Simulation summary

PBEsol predicts that a neutral indium monovacancy (V_In) in PdAu2In (P4/mmm, no. 123) (32-atom cell, from the pure elements) has a formation energy E_f of 1.2 eV.
r2SCAN+D3(BJ) gives a neutral sulfur monovacancy (V_S) in Sc3S2 (R-3m, no. 166) (35-atom cell, Sc-rich) a formation energy E_f of 0.3 eV.
PET-OMAD-S (machine-learned potential) predicts that a neutral gallium antisite on the barium site (Ga_Ba) in BaGa (P6_3/mmc, no. 194) (24-atom cell, Ba-rich) has a formation energy E_f of 0.6 eV.
r2SCAN+SOC gives neutral boron in an interstitial position (B_i) in Zr4Zn3Al (P4/mmm, no. 123) (32-atom cell, from the pure elements) (remark: doubtful: it includes the strain energy of another functional's geometry) a formation energy E_f of 0.1 eV.
MS0 gives a neutral sodium monovacancy (V_Na) in Na3N (trisodium nitride) (Pm-3m, no. 221) (32-atom cell, N-rich) (remark: doubtful: the cell isn't fully relaxed) a formation energy E_f of 2.1 eV.
r2SCAN predicts that a neutral zirconium monovacancy (V_Zr) in ZrRu3C (Pm-3m, no. 221) (Zr-rich) has a formation energy E_f of 5.2 eV.
LDA predicts that the neutral nitrogen self-interstitial (N_i) in Zr7C3N4 (C2/m, no. 12) (42-atom cell, from the pure elements) (remark: doubtful: it includes the strain energy of another functional's geometry) has a formation energy E_f of 1.3 eV.
PET-OMat-S (machine-learned potential) gives a neutral vanadium monovacancy (v_V) in VFe2Pt9 (P4/mmm, no. 123) (48-atom cell, from the pure elements) a formation energy E_f of 1.9 eV.
r2SCAN+rVV10 predicts that a neutral sodium monovacancy (V_Na) in K2NaAlP2 (Ibam, no. 72) (Na-rich) has a formation energy E_f of 1.7 eV.
r2SCAN gives a neutral Pd vacancy (site 1 of 4) in La3Pd8Cu (Cm) (36-atom cell, from the pure elements) a formation energy E_f of 1.4 eV.
PBEsol gives a neutral S vacancy in Y3AsS2 (Immm) (30-atom cell, from the pure elements) a formation energy E_f of 4.4 eV.
r2SCAN predicts that a neutral B vacancy in B13C2 (R-3m) (site 3a at 0 0 0, B-rich) has a formation energy E_f of 0.9 eV.